Calculated properties

Gd0.75Y0.25TaO4 in C2/c, monoclinic, randomly mixed alloy; r²SCAN; density: 8.50 g/cm^3; excess volume relative to Vegard's law: 0.0 %